Within r2SCAN+rVV10, diarsenic triselenide in P-1 (calculated at 300 K) is found to have a lattice thermal conductivity (a) of 1.1 W/(m K), a lattice thermal conductivity (b) of 0.86 W/(m K) and a lattice thermal conductivity (c) of 0.48 W/(m K). In experiments on As2Se3 (phase not stated), the thermal conductivity is 1.4 W/(m K) (298 K) and the thermal conductivity is 1.4 W/(m K) (polycrystal, 300 K, approximate value).